Ca2Ag5Zn5 (space group Pmmm)
functional: DFT-r2SCAN
remark: metallic, and in good metals electrons carry most of the heat
bulk modulus divided by modulus of rigidity: 2.52
P-wave velocity VP: 4.08 km s⁻¹
shear sound velocity: 2.08 km s⁻¹
Debye sound velocity vD: 2.33 km s⁻¹
Debye temperature θD: 261 K
lower limit of lattice thermal conductivity: 0.65 W/(m K)

non-crystalline Ga0.4O0.6, Cl atom occupying an O site (Cl(O)), mean over sites, Fermi level at the valence band's top, against Cl2 molecules and O2 molecules
functional: DFT-HSE06
remark: this method failed its lab check; a learned potential made the glass
formation energy for q = +1: -0.43 eV

BaNi2Cl6 (space group P2_1/c)
functional: PET-OMat, harmonic, on a structure that the potential relaxed and DFT didn't
MLIP-predicted lowest ω_opt(Γ) (< 0 if imaginary): 29 1/cm
ω_max(Γ) (MLIP, no LO-TO splitting): 259 1/cm
lowest vibrational wavenumber among modes that double the unit cell (machine-learned force field, negative when imaginary): 18 1/cm
most negative phonon frequency (MLIP, 0 if no imaginary modes): 0 1/cm
maximum phonon frequency (machine-learning potential): 259 1/cm
average phonon frequency from a machine-learning interatomic potential: 154 1/cm

Na4CuSc2In3ZrS12(001) slab (space group C2/m)
functional: r²SCAN+rVV10
surface formation energy: 0.41 J m⁻²

Mg3Ag6Ga2 (space group C2/m)
functional: DFT-r2SCAN
ΔHf: -0.07 eV/atom

RbLiThTe3 (space group Cmcm)
functional: r²SCAN+rVV10
rigidity modulus: 14.1 GPa
tensile modulus: 35.3 GPa
lateral contraction ratio ν: 0.25
mass density: 5.54 g cm⁻³
hydrostatic bulk modulus: 21.7 GPa
universal elastic anisotropy index: 1.6

Nb2WRuO8(010) slab (space group Cmmm), 6.9 Å film
functional: DFT-PBEsol
calculated band gap: 0.00 eV

GaCrO3 (space group C2/c)
functional: r²SCAN+U
bulk modulus divided by modulus of rigidity: 2.37
P-wave velocity VP: 7.50 km s⁻¹
shear sound velocity: 3.89 km s⁻¹
Debye sound velocity vD: 4.36 km s⁻¹
Debye temperature θD: 592 K
lower limit of lattice thermal conductivity: 1.8 W/(m K)

Ni7PtAs2 (space group I4/mmm)
functional: DFT-r2SCAN
K0: 186 GPa

Li2AgBrCl2 (space group Cmc2_1)
functional: DFT-r2SCAN
convex hull distance ΔE_hull: 35 meV per atom
atomisation energy per atom: 3.16 eV/atom
mass density: 3.22 g cm⁻³

beta-CoGa, Zr atom occupying a Ga lattice site (Zr(Ga)), 1 in 16
functional: DFT-r2SCAN
remark: doubtful: the cells may be in different spin or electronic states, so their differences needn't come from the stated change
ΔE_sub: -0.81 eV

Al11O15N (space group P1), O-on-N antisite defect (O(N)), in the growth that favours it most
functional: r²SCAN with HSE06 band edges
remark: further charges may be stable
energy of formation for net charge +1 with the electron chemical potential at the VBM: -3.96 eV
energy of formation for net charge -1 with the electron chemical potential at the VBM: 8.21 eV

Ca2CuAu (space group P21/m)
functional: DFT-r2SCAN
average Bader volume per Ca atom: 15.5 Å3
average Bader volume per Cu atom: 29.2 Å3
average Bader volume per Au atom: 37.7 Å3

Hf3Ru2Cu (space group P4/mmm)
functional: PET-OMat-S (machine-learned potential)
elastic constant C44: 68.91 GPa
isotropic Poisson ratio (VRH): 0.303
speed of sound (longitudinal, polycrystalline): 4.508 km s⁻¹
transverse elastic wave velocity in the polycrystal: 2.396 km s⁻¹
Debye temperature from elastic constants: 309.8 K

Sc5AgAu4 (space group P4/mmm)
functional: DFT-r2SCAN
λ_dip (reflectance): 510 nm
R_min at the reflectivity dip: 25 %

SnAtCl (space group Pnma)
functional: r²SCAN+rVV10
Bader partial charge averaged over Sn sites: 1.09 e
Bader partial charge averaged over At sites: -0.39 e
Bader partial charge averaged over Cl sites: -0.70 e

MgNi2IrC (space group P4/mmm)
functional: DFT-r2SCAN
net spin moment: 0.00 μB/atom

Na3Tl2AcO6 (space group C2/m)
functional: r²SCAN shifted to the HSE06 gap
calculated blueshift of the absorption onset from the bandgap: 0.60 eV
E_onset (direct absorption, α = 10/μm): 3.25 eV
589 nm absorption coefficient due to k-conserving transitions: 0.00 per μm
ideal solar cell efficiency for a 0.5 μm thick absorber with direct absorption only: 11.3 %

TiIrRhIn (space group I-4m2), -1% biaxial strain in the (001) plane
functional: DFT-HSE06
average DOS within approximately ±0.2 eV of the Fermi level: 0.232 states/eV per atom
⟨vF⟩: 8.113 10⁵ m/s
strain energy: 3.030 meV per atom
mean in-plane stress σ∥ (positive = tensile): -3.146 GPa

BaTiN2 (space group I-42d), at 20 GPa
functional: DFT-PBEsol
lowest zone-centre optic mode frequency (negative when imaginary): 83.04 1/cm
average high-frequency dielectric constant: 8.527
mean long-wavelength refractive index: 2.920
birefringence (ne − no): -0.302

Cs2Li2SiO4 (space group P-1)
functional: DFT-r2SCAN
rigidity modulus: 22.3 GPa
tensile modulus: 57.1 GPa
lateral contraction ratio ν: 0.28
mass density: 4.30 g cm⁻³
hydrostatic bulk modulus: 40.0 GPa
universal elastic anisotropy index: 1.2

K2AgP (space group Cmcm)
functional: r²SCAN with spin–orbit coupling
remark: The undoped crystal's own electrons and holes change the coefficient by 10 μV/K or more up to 10¹⁸ per cm³ at 900 K, and the second set's often at heavier doping and lower temperature too. Those values hang on the gap, and on giving electrons and holes the same relaxation time. r2SCAN usually makes a gap too narrow. HSE06 gives these bands a gap of 1.83 eV
thermoelectric power of the undoped crystal at 900 K: -707 uV/K

Y5Al2Sn (space group I4/mcm)
functional: DFT-r2SCAN
mass density: 4.67 g cm⁻³

rhombohedral yttrium oxyfluoride (space group R-3m)
functional: DFT-r2SCAN
mass-specific heat capacity at 300 K: 0.511 J g⁻¹ K⁻¹

Ti5Ga2C3 (space group R-3m)
functional: DFT-r2SCAN
K0: 163 GPa

β-calcium nitride
functional: DFT-r2SCAN
volume: 18.1 Å³ per atom

AgScW2O8 (space group C2/c), at 600 K
functional: DFT-r2SCAN
a-axis lattice thermal conductivity of a single 100 nm grain: 1.9 W/(m K)
b-axis lattice thermal conductivity of a single 100 nm grain: 1.3 W/(m K)
lattice thermal conductivity along the c axis within a single 100 nm grain: 2.5 W/(m K)

AgPbScF6 (space group P-31c)
functional: DFT-r2SCAN
average Bader volume per Ag atom: 20.9 Å3
average Bader volume per Pb atom: 22.8 Å3
average Bader volume per Sc atom: 8.1 Å3
average Bader volume per F atom: 16.2 Å3

MgCoTeO6 (space group P-31c)
functional: r²SCAN+U and HSE06
highest polar LO phonon frequency: 749 1/cm

Zn3Al2 (space group R-3m)
functional: DFT-r2SCAN
aluminum electric field gradient (Vzz): 0.65 ×10²¹ V/m²
EFG asymmetry parameter η at the Al site: 0.00
absolute value of eQV_zz/h at the aluminum nucleus: 2.29 MHz
highest nuclear quadrupole resonance frequency of aluminum: 0.687 MHz

CuGa5Te8 (space group C2), neutral Ga monovacancy (V(Ga)) (site 3 of 4), 42-atom cell, from the pure elements
functional: optB88-vdW
remark: doubtful: it includes the strain energy of another functional's geometry
energy of formation: 1.53 eV

MgNb4O10 (space group P1), at 600 K
functional: DFT-r2SCAN
lattice thermal conductivity (κl) along [100]: 3.3 W/(m K)
LTC along the b-axis: 3.5 W/(m K)
lattice thermal conductivity along the c axis: 2.9 W/(m K)